Simulation summary

Formula	Symmetry	Method	Remark	Formation energy from the elements [eV atom⁻¹]
TiIr2Zn	P4/mmm	r2SCAN	-	-0.8
CaCu4La	Imm2	r2SCAN	-	-0.1
Cs2I6Sn double perovskite	-	r2SCAN+rVV10	-	-1.1
EuNaNb2O6	Fm-3m	r2SCAN	-	-2.9
NPTi2	Pbam	r2SCAN+rVV10	-	-1.5
Nb2FeGa3	P63/mmc	r2SCAN	-	-0.3
Ag4In3Sn3	P2/c	PBEsol	-	0.0
Cl6CoNa2	P2_1/c	r2SCAN+U	-	-1.2
ZrTi3Ge2	I4mm	LDA	-	-0.7
Be2Pd	P6_3/mmc	r2SCAN	-	-0.4
Fe4CoAl2	R-3m	r2SCAN	doubtful	-0.2
ordered Cs1.5K0.5Po	P-4m2	r2SCAN+rVV10	-	-1.1
Fe6Pt5Rh	Immm	r2SCAN	-	-0.3
ErHO	F-43m	r2SCAN	-	-2.6
TbOs2Si2	I4/mmm	r2SCAN	-	-0.8
I4LiTi	P2/m	r2SCAN+U+rVV10	-	-1.1
MgPSn	C2/m	r2SCAN+rVV10	-	-0.4
Ba3BiO	Pm-3m	r2SCAN+rVV10	-	-1.8
Ba3O2	P4/nmm	rev-vdW-DF2	-	-2.1
Fe8GeTi3	R3m	r2SCAN	-	-0.2
Al2Mo2TaW3	C2	PBEsol	-	-0.2
Ba2PdSi3	Fmmm	r2SCAN	-	-0.6
O4PoTi	Cc	r2SCANh	-	-2.1
HfSn2Se5Te	Cm	rVV10	-	-0.5
NiO9P3	Pbcm	r2SCAN+U	-	-2.1
ordered Na1.5Li0.5PtO3	C2/m	r2SCAN	-	-1.4
Cs3RhH6	Fm-3m	r2SCAN	-	-0.4
CoRu7	P-6m2	r2SCAN	-	0.1
ClNSi	Pca2_1	HSE06	-	-1.3
LiAgSc2Se4	I-4	LDA	doubtful: it includes the strain energy of another functional's geometry	-1.1
NiY2Zn	P4/mmm	LDA	doubtful: it includes the strain energy of another functional's geometry	-0.4
F6HgNaRb	P312	r2SCAN	-	-1.9